Simulation summary

Formula & Symmetry & System & Method & Remark & Result & observed \\
\hline
YCoSb$_2$ & P4/nmm & - & HSE06 & - & theoretical energy gap 0.00 eV & - \\
ScV3O9 & P-1 & - & r2SCAN+U & - & bulk modulus B 69 GPa & - \\
FeB-type MnB & - & neutral Mn vacancy defect (Vac$_{\mathrm{Mn}}$), in the manganese-rich limit & r²SCAN & - & defect formation energy 2.96 eV & - \\
NpFe$_2$ & Fd$\bar{3}$m & - & r2SCAN+SOC & doubtful & DOS near E$_F$ (about ±0.2 eV) 1.485 states/eV per atom; maximum local spin moment 3.609 μB; maximum absolute m$_{orb}$ over all atomic sites 1.386 μB & ordered moment = 1.1 μB (cubic Laves phase (MgCu2 type), for Fe, neutron diffraction or Mössbauer) \\
ErMg (100)/LaCuO$_2$ (01$\bar{1}$2) junction & - & - & r2SCAN+rVV10 & this method failed a lab check: work of separation & work of separation W$_{sep}$ 1.68 J/m2 & - \\
CrSn$_2$ & P6$_2$22 & - & PBEsol+DMFT & - & largest long-lived d-shell local moment in the paramagnetic state 4.191 μB; highest instantaneous on-site magnetic moment of the d electrons 4.300 μB & - \\
LaScPd$_2$ & P4/mmm & - & r²SCAN & - & N(E$_F$) 0.92 per eV per atom & - \\
K3Mo2O7Br & P63/mmc & - & r²SCAN & - & shear modulus G 13.2 GPa; E 34.5 GPa; ν 0.30; density 3.42 g cm⁻³; K 27.6 GPa; universal anisotropy 0.93 & - \\
amorphous ZrSiO4 & - & H on O's site, mean over sites & HSE06 & this method missed its lab check; a learned potential made the glass; only 1 of 6 sites gave a value & vertical transition level (0 → -1) relative to the valence band maximum 5.49 eV; E$_c$ − E$_{vert}$(0→-1) 0.12 eV & - \\
defect chalcopyrite ZnGa$_2$Se$_4$ & I$\bar{4}$ & Ga vacancy defect (Vac$_{\mathrm{Ga}}$), Wyckoff position 2b at (0, 0, 0.5) & r2SCAN with HSE06 band edges & further charges may be stable & zero-phonon line (ZPL) for electron capture at q = +1 1.53 eV; lattice reorganization energy λ (e⁻ capture, initial q = +1) 1.35 eV & - \\
Mg6SSe5 & C2/m & Sb substituting for S, 1 in 4 & HSE06 & doubtful: a hybrid seldom loses a moment, so this one has probably kept a false state from its start & theoretical largest gap near E$_F$ 1.535 eV; theoretical HOMO-LUMO gap 0.000 eV; cell spin magnetic moment 0.000 μB; maximum local spin moment 0.000 μB & - \\
TaSn2 on GaN(0001) & - & - & r²SCAN & - & γ$_{int}$ 1.69 J/m2 & - \\
Pt12In3Sn & P4/mmm & - & r²SCAN & - & shear modulus G 68.8 GPa; E 187 GPa; ν 0.36; density 18 g cm⁻³; K 220 GPa; universal anisotropy 0.22 & - \\
Ti$_6$IrCu & I4/mmm & - & PBEsol+DMFT & - & largest long-lived d-shell local moment in the paramagnetic state 0.152 μB; highest instantaneous on-site magnetic moment of the d electrons 1.670 μB; quasiparticle mass renormalisation 1.183 & - \\
matlockite-type SrClF & - & - & BLYP & - & ΔH$_f$ -3.36 eV/atom & - \\
EuNiIn$_2$ & Cmcm & - & r2SCAN+U & - & average spin moment per Eu atom including induced moments 7.21 μB & - \\